Computed values

Ag2 Cd1 Ge1 S1 Se3 [Cm]; HSE06; mean distance from the Cd site to its 4 nearest neighbours: 2.663 Å